When InGa<sub>2</sub>P<sub>3</sub> (Cmc2<sub>1</sub>) (temperature: 300) is calculated with Boltzmann equation in r2SCAN+rVV10, the average lattice thermal conductivity at 300 K (r2SCAN+rVV10) is 47.0 W/m-K, the smallest principal value of the lattice thermal conductivity tensor at 300 K from the Boltzmann transport equation with r²SCAN is 46.49 W/m-K, the ratio of κ<sub>L</sub> in the most conductive direction to that in the least conductive at 300 K (Boltzmann transport, r²SCAN) is 1.03, the mean phonon Γ/ω at 300 K (r2SCAN BTE) is 0.33 % and the coherence fraction κ<sub>C</sub>/(κ<sub>P</sub> + κ<sub>C</sub>) at 300 K from r2SCAN BTE calculations is 0.17 %.